Formula & Space group & Method & Result \\
\hline
MnCoAsF & R-3m & r2SCAN+rVV10 & cell volume V (hexagonal axes, 24 atoms) 378.5 Å³; volume per atom 15.77 Å³ \\
YLi4Ag & F-43m & HSE06 & unit cell volume 454.8 Å³; number of atoms in the cell 24; volume per atom 18.95 Å³ \\
ScHfO & P4/nmm & vdW-DF3-opt2 & cell volume (6 atoms) 87.95 Å³; volume per atom 14.66 Å³ \\
CdCl2-type NiCl2 & R-3m & r2SCANh & volume of the unit cell (hexagonal axes, Z = 3) 188.6 Å³ \\
Rh$_{2}$MoO$_{6}$ & P4$_{2}$/mnm & r²SCAN & cell volume V 192.8 Å³; number of formula units Z 2 \\
GaHfN$_{2}$ & P-3m1 & r²SCAN & unit cell volume (Z = 2) 112.1 Å³ \\
MnFeCo20Pt2 & Amm2 & PBEsol & unit-cell volume 525.8 Å³; number of atoms in the cell 48; volume per atom 10.95 Å³ \\
ZnCo$_{4}$Fe$_{3}$O$_{8}$ & Pmm2 & r²SCAN & cell volume (Z = 1) 183.7 Å³ \\
InPd$_{4}$Bi$_{2}$Sb & Imm2 & N12 & unit cell volume 337.3 Å³; number of atoms in the cell 16 \\
Hf$_{5}$Sn$_{2}$Sb$_{2}$ & Cmcm & r²SCAN & unit-cell volume (36 atoms) 777.2 Å³ \\
Zr16Co2As17 & P-3m1 & r²SCAN & unit cell volume (Z = 1) 691.2 Å³ \\
MgZn$_{3}$S$_{2}$Se$_{2}$ & R3m & r²SCAN & volume of the unit cell (hexagonal axes) 525.6 Å³; number of formula units Z 3 \\
Ba$_{2}$AsTe$_{5}$ & Cm & r2SCAN+rVV10 & volume of the conventional unit cell (16 atoms) 584.8 Å³ \\
Nb$_{2}$V$_{2}$B$_{3}$ & C2/m & PBEsol & unit cell volume (Z = 2) 168.4 Å³ \\
Co$_{3}$Pd$_{2}$ & P4/mmm & BEEF-vdW & volume of the conventional unit cell 130.8 Å³; number of atoms in the cell 10 \\
LiVH4P4O14 & P-1 & r2SCAN+U+rVV10 & unit cell volume 249.6 Å³; number of atoms in the cell 24 \\
AgAu$_{3}$Sb & C2/c & HSE06 & unit cell volume 380.3 Å³; number of formula units Z 4; volume per atom 19.02 Å³ \\
Sr$_{3}$CaSe$_{4}$ & Cmmm & r²SCAN & cell volume V 475.0 Å³; number of formula units Z 2; volume per atom 29.69 Å³ \\
Lu$_{3}$ScS$_{4}$F$_{4}$ & I4mm & r²SCAN & unit cell volume (Z = 2) 358.9 Å³; volume per atom 14.95 Å³ \\
Pb$_{2}$CdI$_{6}$ & P-31m & LDA & volume of the conventional unit cell 328.6 Å³; number of atoms in the cell 9; volume per atom 36.51 Å³ \\
La$_{2}$CuAuZn$_{4}$Ge$_{2}$ & Amm2 & HSE06 & unit cell volume 395.9 Å³; number of formula units Z 2 \\
In$_{3}$GaTe$_{2}$Se$_{2}$ & Cm & SevenNet-l3i5+D3(BJ) (machine-learned potential) & unit cell volume 503.0 Å³; number of formula units Z 2; volume per atom 31.44 Å³ \\
AuLiAl$_{4}$ & Cccm & PET-OMat-S (machine-learned potential) & unit-cell volume (24 atoms) 396.5 Å³ \\
Sr$_{4}$PbO$_{6}$ & R-3c & r2SCANh & conventional cell volume (hexagonal axes, 66 atoms) 1051 Å³; volume per atom 15.92 Å³ \\